First-principles data

| compound | symmetry | system | functional | remark | result | experiment |
|---|---|---|---|---|---|---|
| zinc-blende AlAs | No. 216 | - | r²SCAN | - | slope of E$_{g}$(T) at T = 300 K -0.37 meV/K; zero-point renormalisation (ZPR) of E$_{g}$ -74 meV; band-gap renormalisation ΔE$_{g}$ at T = 300 K -148 meV; thermal shift of the energy gap on going from 0 to 300 K -74 meV; isotropic average of the electronic dielectric tensor 8.20 | electronic permittivity = 8.16 (sphalerite, extrapolated to high frequency) |
| Ga$_{2}$Al$_{2}$As$_{2}$O$_{9}$ | No. 55 | $\mathrm{F_{O}}$ defect, Wyck. 2c, x/a = 0, y/b = 0.5, z/c = 0 | r2SCAN with HSE06 band edges | - | (+1/-1) CTL above the VBM 3.76 eV; (+1/-1) CTL below the CBM 1.24 eV | - |
| ordered MgTe$_{0.5}$Se$_{0.5}$ | No. 8 | (010)-oriented surface, terminated by Mg$_{2}$TeSe over Mg$_{2}$TeSe, from the bulk band edges | r2SCAN+rVV10 | - | surface ionization potential 6.03 eV | - |
| Ni$_{5}$CoS$_{8}$ | No. 166 | double counting: fixed, bands: r2scan, kelvin: 600 | r2SCAN+DMFT at 600 K with a fixed double counting | - | magnetic-ion share of the DMFT DOS at the gap edge where that share is smaller (0 if gapless or if a wide band sets the gap) 0.00 % | - |
| LaPdBi2 | I4/mmm | - | r2SCAN+rVV10 | - | plasma energy 3.89 eV; root-mean-square Fermi velocity 5.26 ×10⁵ m/s; ρ$_{0}$ × λ 18.7 ×10⁻¹⁶ Ω m²; minimum plasma frequency 2.78 eV; maximum Drude plasma frequency 4.34 eV; ρλ product along the best axis 15.5 ×10⁻¹⁶ Ω m² | - |
| IrSn$_{4}$ | No. 152 | isolated Pd solute atom | r²SCAN | it replaces Ir | solution energy E$_{sol}$ at solute saturation 0.32 eV; volume difference relative to the pure host 3.4 Å³ per solute atom | - |
| glassy AlHfO (atomic ratio Al:Hf:O = 25:12.5:62.5) | - | $\mathrm{Cr_{Al}}$ defect | HSE | this method missed its lab check; a learned potential made the glass; often inside a band | σ of the vertical level E − E$_{V}$ over sites, q = +1 → +2 0.16 eV; σ of the vertical level E − E$_{V}$ over sites, q = 0 → -1 0.27 eV | - |
| Ba2FeIr3O12 | R-3m | - | r²SCAN | - | shortest Fe–O bond length 1.83 Å; shortest Ir–O bond length 1.89 Å; shortest Ba–O bond length 2.86 Å | - |
| Mn2Ni5Si | Pbam | Co substituting for Mn, 1 in 8 | GGA-PBEsol | - | substitution energy E$_{sub}$ 0.56 eV | - |
| glassy boron silicon yttrium oxide (Si/(B+Si+Y) = 0.23, Y/(B+Si+Y) = 0.16) | - | - | r2SCAN with HSE06's shift | a learned potential made the glass | computed Tauc-plot optical bandgap 6.955 eV; refractive index n at λ = 633 nm 1.600 | - |
| beta-Ga$_{2}$O$_{3}$ | No. 12 | ($\mathrm{Mg_{Ga}}$–$\mathrm{Si_{Ga}}$) defect complex | HSE | - | complex binding energy for Fermi level at the host's own trapped hole's level (> 0 is attractive) 0.04 eV; complex binding energy for Fermi energy at mid-gap (> 0 is attractive) 0.50 eV; complex binding energy for Fermi energy at the conduction band edge (> 0 is attractive) 0.50 eV; complex binding energy for neutral pair from neutral constituents (> 0 is attractive) 3.90 eV | - |
| hexagonal PrBr$_{3}$(10-10)/rhombohedral RbSmS$_{2}$(10-14) | - | - | r2SCAN+rVV10 with HSE06 band edges | 4f levels left out | valence band offset E$_{v}$(PrBr$_{3}$) − E$_{v}$(RbSmS$_{2}$) -1.22 eV; conduction band offset E$_{c}$(PrBr$_{3}$) − E$_{c}$(RbSmS$_{2}$) 0.00 eV | - |
| C$_{4}$H$_{12}$I$_{4}$N$_{2}$ | No. 2 | - | r2SCAN+D3(BJ) | - | orientationally averaged effective hole mass (harmonic average) 1.363 mₑ | - |
| GdBiFe2O6 | Pmc21 | gap: HSE06, wavelength: 589, thickness: 500 | r2SCAN with independent particles and HSE06's gap, at 589 nm | - | real part of the refractive index at 589 nm (provided the direct gap exceeds the photon energy) 2.53; birefringence at 589 nm (if below the direct band gap) 0.026 | - |
| AgCd2GaSe4 | I-42m | (001) surface, ending in half a plane of Cd over 2 Se, from the bulk band edges | HSE | - | surface ionization potential 5.81 eV | - |
| Li$_{3}$As | No. 223 | - | M06-HF | - | computed E$_{g}$ 5.69 eV | - |
| La(OH)2Cl | Pnma | - | r²SCAN | - | valence-band separation E$_{v1}$ − E$_{v2}$ 0.00 eV | - |
| fcc Pt(111) contact on cubic Y$_{2}$Ti$_{2}$O$_{7}$(110) | - | - | r2SCAN+rVV10 with HSE06 band edges | this method failed a lab check: a barrier's change between two metals on one substrate | n-type barrier height 1.77 eV; p-type barrier height 2.73 eV | - |
| Mg$_{2}$HgTe$_{3}$ | No. 9 | hole transport | r2SCAN+SOC | - | thermoelectric power at 900 K and a carrier density of 1e+18 cm⁻³ 667 μV/K; thermoelectric power at 900 K and a carrier density of 1e+19 cm⁻³ 469 μV/K; thermoelectric power at 900 K and a carrier density of 1e+20 cm⁻³ 275 μV/K; thermoelectric power at 900 K and a carrier density of 1e+21 cm⁻³ 105 μV/K | - |
| Ba$_{2}$Sr$_{2}$Mg$_{3}$ | No. 166 | - | r²SCAN | - | principal component of the electric field gradient at the barium site 4.57 ×10²¹ V/m²; Ba quadrupolar asymmetry parameter η$_{Q}$ 0.00; Ba quadrupolar coupling magnitude 26.1 MHz; highest ν$_{NQR}$(Ba) 13.0 MHz; principal component of the electric field gradient at the strontium site -3.18 ×10²¹ V/m²; Sr quadrupolar asymmetry parameter η$_{Q}$ 0.00 | - |
| BiCu2O3 | C2/m | - | r2SCAN+U | - | mean net atomic charge of Bi from Bader analysis 1.91 e; mean net atomic charge of Cu from Bader analysis 0.81 e; mean net atomic charge of O from Bader analysis -1.18 e | - |
| Fe$_{6}$CoIr | No. 65 | - | r²SCAN | - | reflectivity (450 nm) 53 %; reflectivity (550 nm) 54 %; reflectivity (633 nm) 55 %; reflectivity (650 nm) 56 % | - |
| Mg14GaSb | Amm2 | - | r²SCAN | - | mean Bader basin volume V$_{Bader}$ of Mg 15.6 Å^3; mean Bader basin volume V$_{Bader}$ of Ga 37.4 Å^3; mean Bader basin volume V$_{Bader}$ of Sb 46.7 Å^3 | - |
| Sn$_{3}$PbO$_{8}$ | No. 6 | under biaxial strain of -1% in the (001) plane | r²SCAN | - | median photon energy hν for optical transitions 8.001 eV; strain energy 1.573 meV per atom; average in-plane stress (σ$_{xx}$ + σ$_{yy}$)/2 (tensile > 0) -1.955 GPa | - |